DFT results

* magnesium-doped GaN with a dopant concentration of 10^15.5 cm⁻³, annealed at 900 °C after growth at 900 °C, an anion share of 1 and a hydrogen partial pressure of 10^0 bar: HSE (33% exact exchange) (remark: hydrogen from H2 or its compound with the anion, whichever gives it the lower chemical potential) acceptor level measured from the valence-band edge 0.461 eV
* Li2AgSn2 (space group I41/amd): DFT-PBEsol calculated density 5.82 g/cm³, density of states at the Fermi level 0.24 per eV per atom
* YCo₂As₂ (space group I4/mmm): DFT-PBE calculated density 7.42 g/cm³, cohesive energy (E_coh) 4.74 eV per atom, density of states at the Fermi level 0.41 per eV per atom
* Nb₃ZrN₄ (space group P6̄m2): SevenNet-0 (machine-learned potential) E_form -1.18 eV per atom
* Tm2CdS4 (space group Fd-3m): GW (G₀W₀@r2SCAN) (remark: 4f levels left out) calculated energy band gap 2.79 eV [experiment: optical gap 2.4 eV (spinel, approximate, optical absorption)]
* SrPdIn₄ (space group Cmcm): the RPA on formation and cohesion (on PBEsol's orbitals) (remark: from fcc In) compound formation energy from RPA total energies -0.50 eV per atom
* Hf₂Ni (space group I4/mcm): DFT-PBE modulus of rigidity 20 GPa, elastic modulus 58 GPa
* Rb2NaCuS2 (space group Ibam): r2SCAN+rVV10 calculated energy band gap 2.26 eV
* TlNbOCl4 (space group C2): r2SCAN+rVV10 calculated density 4.53 g/cm³, formation energy with respect to competing phases -9 meV/atom, cohesive energy (E_coh) 4.26 eV per atom
* Cs₇Co₇O₁₆ (space group P4̄): r2SCAN+U net spin moment 0.27 μB/atom
* ArNi₂F₆ (space group Fd3̄m): r2SCAN+rVV10 largest atomic magnetic moment 0.95 Bohr magnetons, magnetization 0.20 T, absolute spin polarisation at the Fermi level 100 %, energy by which FM order is favored over the best competing order 56 meV per magnetic atom
* Li3Ba2Mn3As5 (space group I-4m2): DFT-r2SCAN largest atomic magnetic moment 4.13 Bohr magnetons, magnetization 0.53 T, absolute spin polarisation at the Fermi level 100 %, energy by which FM order is favored over the best competing order 4.7 meV per magnetic atom
* Tl₂WO₄ (space group P3̄m1): r2SCAN+rVV10 calculated density 8.11 g/cm³, formation energy with respect to competing phases 12 meV/atom, cohesive energy (E_coh) 5.25 eV per atom [experiment: Tl2WO4 (hexagonal): density 7.854 g/cm³]
* GdPb₃ (space group Pm3̄m): DFT-r2SCAN calculated density 11.22 g/cm³, cohesive energy (E_coh) 3.50 eV per atom, density of states at the Fermi level 0.70 per eV per atom
* Ca2NF (space group I41/amd): the Bethe-Salpeter equation (on r2SCAN's bands) S1 exciton binding energy (BSE) 0.372 eV
* Ni₂RuGa₃ (space group P3̄m1): PET-OMAD-S (machine-learned potential) (remark: doubtful: the cell and its end members may not have kept one structure) mixing energy relative to RuGa and NiGa in the Pm3̄m structure 5.226 meV/atom